| crystal | space group | experimental value | functional | result |
|---|---|---|---|---|
| C₁₀H₁₀Cd₂N₄O₁₀ | P2₁/c | - | r²SCAN+rVV10 shifted to the HSE06 gap | n(0) 1.73; electronic dielectric constant 2.98; index of refraction at 589 nm 1.76; long-wavelength birefringence 0.245; birefringence at a wavelength of 589 nm 0.271; Abbe number Vd 33 |
| Sr₃Al₂MoO₉ | P3̄m1 | - | r²SCAN shifted to the HSE06 gap | n(0) 2.15; electronic dielectric constant 4.64; index of refraction at 589 nm 2.26; long-wavelength birefringence 0.022; birefringence at a wavelength of 589 nm 0.026; threshold energy for direct absorption of 1 per micrometer 2.91 eV |
| LaMg₃Bi₃ | R3̄ | - | r²SCAN+rVV10 shifted to the HSE06 gap | n(0) 3.66; electronic dielectric constant 13.4; index of refraction at 589 nm 4.50; long-wavelength birefringence 0.199; birefringence at a wavelength of 589 nm 0.610; threshold energy for direct absorption of 1 per micrometer 1.39 eV |
| Tl4Ba3O9 | R3 | - | r²SCAN shifted to the HSE06 gap | n(0) 2.38; electronic dielectric constant 5.64; index of refraction at 589 nm 2.69; long-wavelength birefringence 0.040; birefringence at a wavelength of 589 nm 0.184; threshold energy for direct absorption of 1 per micrometer 1.72 eV |
| BaZrO₃ (barium zirconate) | I4/mcm | BaZrO3 (Pm-3m): electronic permittivity = 4 | r²SCAN shifted to the HSE06 gap | n(0) 2.04; electronic dielectric constant 4.16; index of refraction at 589 nm 2.08; long-wavelength birefringence 0.001; birefringence at a wavelength of 589 nm 0.001; Abbe number Vd 36 |
| Tl₂MnBr₄ | P2₁/m | - | r²SCAN+U+rVV10 shifted to the HSE06 gap | n(0) 2.04; electronic dielectric constant 4.18; index of refraction at 589 nm 2.12; long-wavelength birefringence 0.098; birefringence at a wavelength of 589 nm 0.113; Abbe number Vd 19 |
| Li₃Ra₂TaN₄ | C2/c | - | r²SCAN shifted to the HSE06 gap | n(0) 2.33; electronic dielectric constant 5.41; index of refraction at 589 nm 2.44; long-wavelength birefringence 0.055; birefringence at a wavelength of 589 nm 0.062; Abbe number Vd 15 |
| LaTiSbO₆ | P312 | - | r²SCAN shifted to the HSE06 gap | n(0) 1.99; electronic dielectric constant 3.95; index of refraction at 589 nm 2.03; long-wavelength birefringence 0.064; birefringence at a wavelength of 589 nm 0.070; Abbe number Vd 32 |
| C₈H₂₀N₂NiO₆ | P2₁/c | - | r²SCAN+rVV10 shifted to the HSE06 gap | n(0) 1.55; electronic dielectric constant 2.41; index of refraction at 589 nm 1.56; long-wavelength birefringence 0.036; birefringence at a wavelength of 589 nm 0.037; Abbe number Vd 73 |
| Na₂LiTlCl₆ | R3 | - | r²SCAN+rVV10 shifted to the HSE06 gap | n(0) 1.76; electronic dielectric constant 3.09; index of refraction at 589 nm 1.81; long-wavelength birefringence 0.027; birefringence at a wavelength of 589 nm 0.033; Abbe number Vd 21 |
| LiNi₂O₄ | Imma | - | r²SCAN+U shifted to the HSE06 gap | n(0) 2.57; electronic dielectric constant 6.58; index of refraction at 589 nm 2.86; long-wavelength birefringence 0.175; birefringence at a wavelength of 589 nm 0.112; threshold energy for direct absorption of 1 per micrometer 2.43 eV |
| Cu2MgO4 | Cmcm | - | r²SCAN shifted to the HSE06 gap | n(0) 3.36; electronic dielectric constant 11.3; index of refraction at 589 nm 5.54; long-wavelength birefringence 0.322; birefringence at a wavelength of 589 nm 1.813; threshold energy for direct absorption of 1 per micrometer 1.96 eV |
| C₈H₁₈N₈O₄S₂ | P2₁/c | - | r²SCAN+rVV10 shifted to the HSE06 gap | n(0) 1.73; electronic dielectric constant 3.01; index of refraction at 589 nm 1.77; long-wavelength birefringence 0.240; birefringence at a wavelength of 589 nm 0.270; Abbe number Vd 27 |
| MgFeRhO₄ | P4₁22 | - | r²SCAN+U shifted to the HSE06 gap | n(0) 2.33; electronic dielectric constant 5.45; index of refraction at 589 nm 2.51; long-wavelength birefringence 0.001; birefringence at a wavelength of 589 nm 0.012; threshold energy for direct absorption of 1 per micrometer 2.77 eV |
| RuSbAs | P2₁/c | - | r²SCAN shifted to the HSE06 gap | n(0) 4.33; electronic dielectric constant 18.8; index of refraction at 589 nm 4.60; long-wavelength birefringence 0.704; birefringence at a wavelength of 589 nm 0.645; threshold energy for direct absorption of 1 per micrometer 1.20 eV |
| KAcCuO₃ | C2/m | - | r²SCAN shifted to the HSE06 gap | n(0) 2.12; electronic dielectric constant 4.48; index of refraction at 589 nm 2.28; long-wavelength birefringence 0.666; birefringence at a wavelength of 589 nm 0.983; threshold energy for direct absorption of 1 per micrometer 3.30 eV |